First-principles data

indium (No. 12); RPBE; conventional cell volume (2 atoms) 58.94 Å³; volume per atom 29.47 Å³
V$_2$InC (vanadium indium carbide) (No. 194); rMS-RPBEl; conventional cell volume (8 atoms) 106.6 Å³
TaNbS$_5$ (tantalum niobium sulfide) (No. 6); PET-OMAD-S (machine-learned potential); conventional cell volume (7 atoms) 167.0 Å³
Li2LaV2O7 (I4/mmm); PBE+U; conventional cell volume 261.1 Å³; number of atoms in the cell 24
ZrTiN$_2$ (zirconium titanium nitride) (No. 166); MACE-MPA-0 (machine-learned potential); conventional cell volume (hexagonal axes) 130.8 Å³; number of atoms in the cell 12
Al$_2$PAs (No. 115); GFN1-xTB (tight binding); conventional cell volume (4 atoms) 85.79 Å³
rutile manganese(II) fluoride (No. 136); PBEsol+U (remark: not the ground state); conventional cell volume 79.68 Å³; number of atoms in the cell 6
YHfF$_7$ (yttrium hafnium fluoride) (No. 11); DFT (r2SCAN); conventional cell volume (18 atoms) 215.1 Å³
Zr$_2$VCu$_3$ intermetallic (No. 166); AM05; conventional cell volume (hexagonal axes, 18 atoms) 268.9 Å³
V4Cr (R-3m); r²SCAN+rVV10; conventional cell volume (hexagonal axes) 190.6 Å³; number of atoms in the cell 15
Zn4S2SeTe (Cm); PET-OMAD-S (machine-learned potential); conventional cell volume 353.1 Å³; number of atoms in the cell 16
Mn$_2$NiBe$_3$ intermetallic (No. 194); DFT (r2SCAN); conventional cell volume 119.9 Å³; number of atoms in the cell 12